{"compound": "tetragonal Co₄Ni₄N", "space_group": "I4/mmm", "method": "HSE06", "remark": "doubtful", "unit cell volume [Å³]": 198.6, "number of formula units Z": 2}
{"compound": "tetragonal Co₂AgPd₂Si₅", "space_group": "P4mm", "method": "r2SCAN", "unit cell volume (10 atoms) [Å³]": 132.1}
{"compound": "orthorhombic LiMgVO₄", "space_group": "Cmcm", "method": "PBE+D3", "unit cell volume [Å³]": 300.4, "number of atoms in the cell": 28}
{"compound": "In2TeSe", "space_group": "R3m", "method": "LDA", "unit cell volume (hexagonal axes) [Å³]": 373.0, "number of atoms in the cell": 12}